## Sn2GeSi5 in Amm2, #38
HSE results
calculated min. direct gap: 0.850 eV